Simulation summary

Within r2SCAN, crystalline ZrC in contact with a-Al2O3, interfacial oxygen 4.5 nm⁻² (remark: a learned potential made the glass; this method failed its lab check) is found to have an EWF of 3.718 eV. Within r2SCAN, crystalline Ta3AlN4 on amorphous Al2O3 (remark: a learned potential made the glass; this method failed its lab check) is found to have an EWF of 3.774 eV. Within r2SCAN, Au3La in contact with a-SiO2 (remark: a learned potential made the glass) is found to have an EWF of 3.53 eV, an electrode work function (WF) after interface cleavage of 3.06 eV and a rigid work of separation of 1.09 J m-2. Within r2SCAN, PtTa on amorphous Al2O3 (remark: a learned potential made the glass; this method failed a lab check: effective work function on HfO₂) is found to have an EWF of 4.30 eV. crystalline TiN in contact with a-HfO2, interfacial oxygen 7 nm⁻² was studied in r2SCAN (remark: a learned potential made the glass; this method failed its lab check), where its EWF equals 5.674 eV. Within r2SCAN, crystalline Hf3ScN4 on amorphous Al2O3 with 4.5 O/nm² between them (remark: a learned potential made the glass; this method failed its lab check) is found to have an EWF of 4.221 eV. Within r2SCAN, MoV in contact with a-ZrO2 (remark: a learned potential made the glass; this method failed a lab check: effective work function on HfO₂) is found to have an EWF of 3.96 eV. Rh3Mo in contact with a-HfO2 was studied in r2SCAN (remark: a learned potential made the glass; this method failed a lab check: effective work function on HfO₂), where its EWF equals 4.41 eV. crystalline IrRe in contact with a-Al2O3, interfacial oxygen 4.5 nm⁻² was studied in r2SCAN (remark: a learned potential made the glass; this method failed its lab check), where its EWF equals 5.716 eV. AlSi3 in contact with a-ZrO2 was studied in r2SCAN (remark: a learned potential made the glass; this method failed a lab check: effective work function on HfO₂), where its EWF equals 3.712 eV. crystalline Os in contact with a-Al2O3 was studied in r2SCAN (remark: a learned potential made the glass; this method failed its lab check), where its EWF equals 5.064 eV. Within r2SCAN, MnZr in contact with a-ZrO2 (remark: a learned potential made the glass; this method failed a lab check: effective work function on HfO₂) is found to have an EWF of 3.693 eV. Within r2SCAN, crystalline Ti3Ag in contact with a-HfSiO4, interfacial oxygen 7 nm⁻² (remark: a learned potential made the glass; this method failed its lab check) is found to have an EWF of 4.016 eV. Au in contact with a-ZrO2 was studied in r2SCAN (remark: a learned potential made the glass; this method failed a lab check: effective work function on HfO₂), where its EWF equals 4.90 eV. Within r2SCAN, PtRu on amorphous HfSiO4 (remark: a learned potential made the glass; this method failed a lab check: effective work function on HfO₂) is found to have an EWF of 5.15 eV. Within r2SCAN, BeY on amorphous SiO2 (remark: a learned potential made the glass) is found to have an EWF of 3.27 eV, an electrode work function (WF) after interface cleavage of 2.94 eV and a rigid work of separation of 3.19 J m-2. Within r2SCAN, crystalline HfC in contact with a-Al2O3, interfacial oxygen 4.5 nm⁻² (remark: a learned potential made the glass; this method failed its lab check) is found to have an EWF of 3.668 eV. crystalline TiVN2 in contact with a-ZrO2, interfacial oxygen 7 nm⁻² was studied in r2SCAN (remark: a learned potential made the glass; this method failed its lab check), where its EWF equals 3.866 eV. Within r2SCAN, largely disordered LuY in contact with a-ZrO2 (remark: a learned potential made the glass; this method failed its lab check) is found to have an EWF of 3.612 eV. Within r2SCAN, crystalline Hf3AlN4 in contact with a-Al2O3, interfacial oxygen 2 nm⁻² (remark: a learned potential made the glass; this method failed its lab check) is found to have an EWF of 3.601 eV. largely disordered Be3Nb in contact with a-HfO2, interfacial oxygen 2 nm⁻² was studied in r2SCAN (remark: a learned potential made the glass; this method failed its lab check), where its EWF equals 3.854 eV. Within r2SCAN, crystalline Pt3Ni in contact with a-ZrO2 (remark: a learned potential made the glass; this method failed its lab check) is found to have an EWF of 5.097 eV. crystalline VC in contact with a-Al2O3, interfacial oxygen 4.5 nm⁻² was studied in r2SCAN (remark: a learned potential made the glass; this method failed its lab check), where its EWF equals 3.982 eV. crystalline NiW on amorphous HfSiO4 with 7 O/nm² between them was studied in r2SCAN (remark: a learned potential made the glass; this method failed its lab check), where its EWF equals 5.137 eV. Within r2SCAN, Ti3Tc in contact with a-Al2O3 (remark: a learned potential made the glass; this method failed a lab check: effective work function on HfO₂) is found to have an EWF of 3.77 eV.